First-principles data

| crystal | space group | theory | result |
|---|---|---|---|
| Sc6AuZn5 | Cmmm | DFT-r2SCAN | abs. cross section per particle volume (small sphere in water, 400–700 nm) 19 μm²/μm³; abs. cross section per particle volume (small sphere in water, 700–1350 nm) 7.9 μm²/μm³ |
| La2YRh4As3 | P-4m2 | DFT-r2SCAN | shear modulus G 35.0 GPa; modulus of elasticity 95.8 GPa; Poisson's ratio 0.37; mass density 8.46 g/cc; hydrostatic bulk modulus 123 GPa; Ranganathan–Ostoja-Starzewski anisotropy index 1.9 |